DFT results

Crystal	Symmetry	System	Method	Result
Ga1 Ni2 Ti1	P4/mmm, no. 123	in the unit cell of TiNi2Al	PBEsol+DMFT	Sommerfeld coefficient γ 8.928 mJ/(mol K²)
Cr2 Cu1 Rh1	P4/mmm, no. 123	-	PBEsol+DMFT	Sommerfeld coefficient γ 24.468 mJ/(mol K²)
Al8 Fe4 Zr1	I4/mmm, no. 139	-	r²SCAN	S_vib at 50 K 9 J/(mol K); S_vib at 100 K 60 J/(mol K); S_vib at 200 K 190 J/(mol K); S_vib at 298 K 295 J/(mol K); S_vib at 600 K 506 J/(mol K); S_vib at 1000 K 667 J/(mol K)
As2 Ba1 Ir2	I4/mmm, no. 139	-	r²SCAN	E_hull 0.0 meV atom⁻¹; E_coh 5.16 eV per atom; N(E_F) 0.54 per eV per atom; band value of the electronic specific heat coefficient 6.35 mJ/(mol K²); density 10.37 g cm⁻³; formation energy with SOC -0.734 eV per atom
Ba1 Bi1 Ca1	P4/nmm, no. 129	-	r2SCAN+rVV10	E_hull 70 meV atom⁻¹; E_coh 3.31 eV per atom; N(E_F) 0.33 per eV per atom; band value of the electronic specific heat coefficient 2.34 mJ/(mol K²); density 5.53 g cm⁻³; formation energy with SOC -0.958 eV per atom
Ba2InBi4	I4/mmm	-	r2SCAN+rVV10	E_hull 105 meV atom⁻¹; E_coh 3.08 eV per atom; N(E_F) 0.41 per eV per atom; band value of the electronic specific heat coefficient 6.79 mJ/(mol K²); density 7.99 g cm⁻³; formation energy with SOC -0.641 eV per atom
Cu2ScGaO4	P-3m1	-	r²SCAN	isochoric molar heat capacity at 50 K 31.2 J/(mol K); isochoric molar heat capacity at 100 K 68.8 J/(mol K); isochoric molar heat capacity at 200 K 124.8 J/(mol K); isochoric molar heat capacity at 298 K 155.2 J/(mol K); isochoric molar heat capacity at 600 K 186.4 J/(mol K); isochoric molar heat capacity at 1000 K 194.4 J/(mol K)
delafossite copper(I) chromite (CuCrO2)	-	-	r2SCAN+U	S_vib at 50 K 5.6 J/(mol K); S_vib at 100 K 19.6 J/(mol K); S_vib at 200 K 48.8 J/(mol K); S_vib at 298 K 75.2 J/(mol K); S_vib at 600 K 134.0 J/(mol K); S_vib at 1000 K 182.4 J/(mol K)
Cr1 O6 Pr1 Te1	P-31c, no. 163	-	r2SCAN+U	S_vib at 50 K 11.7 J/(mol K); S_vib at 100 K 40.5 J/(mol K); S_vib at 200 K 104.4 J/(mol K); S_vib at 298 K 162.9 J/(mol K); S_vib at 600 K 294.3 J/(mol K); S_vib at 1000 K 403.2 J/(mol K)
Al5 In1 Mn3	P4/nmm, no. 129	element: In	PET-OMat, harmonic, on a structure that the potential relaxed and DFT didn't	upper-to-lower edge frequency ratio of the lowest phonon band gap (machine-learning potential, 1 if no gap) 1; zero-point energy from a machine-learned potential 41.7 meV atom⁻¹; S_vib (298 K, MLIP) 246.6 J/(mol K); average vibrational frequency of In from a machine-learning potential 71 cm^-1; mean force constant ⟨F⟩ of indium calculated with a machine-learning interatomic potential 42 N/m
Cd1 Cs1 Gd1 Te3	Cmcm, no. 63	-	r2SCAN+rVV10	isochoric molar heat capacity at 50 K 90.6 J/(mol K); isochoric molar heat capacity at 100 K 129.0 J/(mol K); isochoric molar heat capacity at 200 K 144.0 J/(mol K); isochoric molar heat capacity at 298 K 147.0 J/(mol K); isochoric molar heat capacity at 600 K 148.8 J/(mol K); isochoric molar heat capacity at 1000 K 149.4 J/(mol K)
Ba6 Pt1 Rh2	P-31m, no. 162	-	r²SCAN	E_hull 41 meV atom⁻¹; E_coh 3.55 eV per atom; N(E_F) 0.51 per eV per atom; band value of the electronic specific heat coefficient 10.89 mJ/(mol K²); density 5.49 g cm⁻³; formation energy with SOC -0.329 eV per atom